r²SCAN gives MnCoAs (No. 189) a Fermi-level DOS projected onto Mn 3d orbitals (per eV per Mn atom) of 0.39, a Fermi-level DOS projected onto Co 3d orbitals (per eV per Co atom) of 0.68, a Fermi-level DOS projected onto As 4s orbitals (per eV per As atom) of 0.039 and a Fermi-level DOS projected onto As 4p orbitals (per eV per As atom) of 0.21. HSE gives La₂ZnSnO₆ (No. 148) a calculated energy band gap of 4.81 eV. r2SCAN+rVV10 gives a hexagonal VP(101̄0)/orthorhombic ScAlN₂(100) [wurtzite (11-20)] junction (remark: this method failed a lab check: work of separation) a W_sep of 1.87 J m-2. PET-OMAD-S (machine-learned potential) gives Li2BeGeSe4 (I-4) a V/N of 21.3 A^3/atom. r²SCAN gives Ti₆Rh₇Al₁₆ (No. 225) a ħω_p of 2.53 eV, a root mean square (RMS) electron velocity on the Fermi surface of 2.60 ×10⁵ m/s, a ρ0λ product of 22.4 ×10⁻¹⁶ Ω m² and a spin polarization P of the electric current of -2 %. r²SCAN predicts that Nb₂Mn₅AlB₂ (No. 127) has a Mn–B nearest-neighbor distance of 2.14 Å, a Nb–B nearest-neighbor distance of 2.51 Å and a Mn–Al nearest-neighbor distance of 2.55 Å. r²SCAN predicts that CsLiCeO₃ (No. 63) has a 5p orbital population per Cs atom (occupied states) of 5.9, an occupied Cs 5p band centre relative to the VBM of -7.08 eV, a 5d orbital population per Ce atom (occupied states) of 1.5, an occupied Ce 5d band centre relative to the VBM of -1.98 eV, a 4f orbital population per Ce atom (occupied states) of 0.9 and an occupied Ce 4f band centre relative to the VBM of -0.68 eV. r²SCAN gives Sc₆PdIn₂ (No. 189) a Fermi-level DOS projected onto Sc 3d orbitals (per eV per Sc atom) of 0.79, a Fermi-level DOS projected onto Pd 4d orbitals (per eV per Pd atom) of 0.084, a Fermi-level DOS projected onto In 5s orbitals (per eV per In atom) of 0.017 and a Fermi-level DOS projected onto In 5p orbitals (per eV per In atom) of 0.26.